r2SCAN meta-GGA predicts that VAsO4 [Pnna] has an electron density-of-states effective mass of 3.8 m_e, an effective density of states for electrons at T = 300 K of 1.8e+20 per cm³, a ΔE to next CB of 0.00 eV, a m_h* of 2.6 m_e, a valence-band density-of-states effective mass of 4.3 m_e and an effective density of states in the valence band at 300 K of 2.2e+20 per cm³. r²SCAN+rVV10 gives MgHBr [Pbca, orthorhombic] an energy above hull (E_hull) of 78 meV per atom, a cohesive energy of 2.79 eV per atom and a crystal density of 3.14 g/cm³. DD-r²SCANH with spin-orbit coupling gives Sc2MoO6 [P42/mnm] a calculated VBM–CBM gap of 3.46 eV. r2SCAN meta-GGA predicts that NiAlGe2 [P3m1] has a net magnetization of 0.00 μB/atom. r²SCAN with HSE06 band edges predicts that a native Al interstitial in MoAl₂O₆ [P4₂/mnm, tetragonal] (optimal growth conditions for forming the defect) (remark: further charges may be stable) has a formation energy for E_F in the middle of the band gap of -1.17 eV. r2SCAN meta-GGA gives Ti₂ZnLa₂O₈ [P4̄m2, tetragonal] a r.m.s. amplitude of thermal vibration of O along the c-axis at T = 298 K of 0.094 Å and a u_rms,⊥c(O, 298 K) of 0.085 Å. rVV10 predicts that CoSi₄O₁₀ [P4/ncc, tetragonal] has an E_f of -2.37 eV per atom. r2SCAN meta-GGA gives Rh₃Mn [Pm3̄m, cubic] an imaginary dielectric function ε_2 (interband only) at 0.5 eV of 160, an imaginary dielectric function ε_2 (interband only) at 0.75 eV of 97, an imaginary dielectric function ε_2 (interband only) at 1 eV of 76, an imaginary dielectric function ε_2 (interband only) at 1.25 eV of 58, an imaginary dielectric function ε_2 (interband only) at 1.5 eV of 44 and an imaginary dielectric function ε_2 (interband only) at 2 eV of 28.